We ran PET-OMAD-S (machine-learned potential) on rhombohedral Cs₄PbCl₆ (R3̄c) and found that its unit cell volume (hexagonal axes, 66 atoms) is 2426 Å³.
When InSb2Te4 (R-3m) is calculated with optB86b-vdW, the conventional cell volume (hexagonal axes, 21 atoms) is 665.3 Å³.
When Mg2Zn3Al (R-3m) is calculated with N12, the volume of the unit cell (hexagonal axes) is 300.8 Å³ and the number of formula units Z is 3.
We ran DFT-LDA on cubic AgSnBi (F4̄3m) and found that its unit cell volume (Z = 4) is 309.7 Å³.
When B1 SrSe is calculated with r2SCAN0, the volume of the unit cell is 245.2 Å³ and the number of formula units Z is 4.
We ran DFT (PBEsol) on cubic V₃W₅ (Im3̄m) and found that its conventional cell volume is 234.3 Å³ and its number of atoms in the cell is 16.
When Nb3Ag (P4/nmm) is calculated with r2SCAN meta-GGA, the cell volume (8 atoms) is 142.8 Å³.
We ran DFT (PBEsol) on tetragonal Al₃N₂As (I4̄m2) and found that its volume of the unit cell is 164.5 Å³ and its number of atoms in the cell is 12.
We ran PET-MAD-S 1.6 (machine-learned potential) on rhombohedral Sn₂CGe (R3m) and found that its volume of the conventional unit cell (hexagonal axes, Z = 3) is 262.8 Å³.
We ran DFT (PBEsol) on rhombohedral SiZr₃O₈ (R3̄m) and found that its volume of the unit cell (hexagonal axes) is 364.3 Å³ and its number of formula units Z is 3.
We ran MACE-MPA-0 (machine-learned potential) on orthorhombic IrRh₂Co₄ (Imm2) and found that its unit-cell volume is 177.1 Å³, its number of atoms in the cell is 14 and its volume per atom is 12.65 Å³.
We ran PET-OMAD-S (machine-learned potential) on rhombohedral AgPb₄Se₄S₄ (R3m) and found that its unit-cell volume (hexagonal axes, Z = 3) is 1052 Å³.